First-principles data

Task: estimate the r2SCAN+rVV10 result for WTeS on PdS2.
Answer: interface binding energy 16.64 meV/Å², interlayer distance d 3.223 Å and interface dipole 0.05 eV